Computed values

Ca4SeTe3 (space group Cmmm) / CAM-B3LYP / theoretical minimum direct band gap 5.086 eV / arithmetic mean of the Voigt and Reuss shear moduli 28.54 GPa / polycrystalline Young's modulus (Hill) 69.84 GPa / polycrystalline Poisson's ratio ν (Hill average) 0.224 / isotropic aggregate VP 4.403 km/s / polycrystalline shear wave velocity 2.627 km/s
Sc3TiFe8 (space group R3m, no. 160) / r2SCAN meta-GGA / μ0M 0.92 T / electron spin polarisation at εF 47 %